formula  space group  functional  remark  result
CaGeRh  P4/nmm, #129  DFT (r2SCAN)  -  cell volume V 121.1 Å³; number of formula units Z 2
As2I2SbTa  P-6m2, #187  PBE+D3(BJ)  -  cell volume V (Z = 1) 168.4 Å³
uranium diantimonide  P4/nmm, #129  MS1  doubtful: the cells may be in different spin or electronic states, so their differences needn't come from the stated change  cell volume V 153.8 Å³; number of atoms in the cell 6; volume per atom 25.63 Å³
AsBa2P3SrTl2  Cm, #8  DFT (PBEsol)  -  cell volume V 502.4 Å³; number of atoms in the cell 18